Simulation summary

We ran r²SCAN on tetragonal V4W5Mo (P4/mmm) and found that its ε_2 at 3 eV excluding the intraband (Drude) term is 21 and its ε_2 at 5 eV excluding the intraband (Drude) term is 25.

We ran r²SCAN on tetragonal La2Pd3AuGa4 (P-4m2) and found that its ε_2 at 0.5 eV excluding the intraband (Drude) term is 95, its ε_2 at 0.75 eV excluding the intraband (Drude) term is 55, its ε_2 at 1 eV excluding the intraband (Drude) term is 34, its ε_2 at 1.25 eV excluding the intraband (Drude) term is 23, its ε_2 at 1.5 eV excluding the intraband (Drude) term is 19 and its ε_2 at 2 eV excluding the intraband (Drude) term is 14.

When tetragonal Co3RuIr4 (P4/mmm) is calculated with r²SCAN, the ε_2 at 0.5 eV excluding the intraband (Drude) term is 170, the ε_2 at 0.75 eV excluding the intraband (Drude) term is 113, the ε_2 at 1 eV excluding the intraband (Drude) term is 81, the ε_2 at 1.25 eV excluding the intraband (Drude) term is 66, the ε_2 at 1.5 eV excluding the intraband (Drude) term is 53 and the ε_2 at 2 eV excluding the intraband (Drude) term is 39.

We ran r²SCAN on tetragonal La2Pd4Sn3Bi (P-4m2) and found that its ε_2 at 3 eV excluding the intraband (Drude) term is 9.8 and its ε_2 at 5 eV excluding the intraband (Drude) term is 8.4.

We ran r²SCAN on tetragonal Y2Ir4Ge3Si (P-4m2) and found that its ε_2 at 3 eV excluding the intraband (Drude) term is 11 and its ε_2 at 5 eV excluding the intraband (Drude) term is 8.3.

When tetragonal IrPt (P4/nmm) is calculated with r²SCAN, the ε_2 at 0.5 eV excluding the intraband (Drude) term is 210, the ε_2 at 0.75 eV excluding the intraband (Drude) term is 123, the ε_2 at 1 eV excluding the intraband (Drude) term is 91, the ε_2 at 1.25 eV excluding the intraband (Drude) term is 65, the ε_2 at 1.5 eV excluding the intraband (Drude) term is 42 and the ε_2 at 2 eV excluding the intraband (Drude) term is 27.

We ran r²SCAN on SrCaAu4Sn2 (R-3m) and found that its ε_2 at 0.5 eV excluding the intraband (Drude) term is 89, its ε_2 at 0.75 eV excluding the intraband (Drude) term is 77, its ε_2 at 1 eV excluding the intraband (Drude) term is 61, its ε_2 at 1.25 eV excluding the intraband (Drude) term is 37, its ε_2 at 1.5 eV excluding the intraband (Drude) term is 24 and its ε_2 at 2 eV excluding the intraband (Drude) term is 12.

We ran r²SCAN on rhombohedral V3FeRu4 (R-3m) and found that its ε_2 at 3 eV excluding the intraband (Drude) term is 38 and its ε_2 at 5 eV excluding the intraband (Drude) term is 11.